Calculated properties

[DFT (r2SCAN)] LaAl3 (space group P63/mmc): conventional cell volume (Z = 6) = 506.4 Å³
[SevenNet-0 (machine-learned potential)] MnCo3B2 (space group Fmm2): unit cell volume (Z = 4) = 212.1 Å³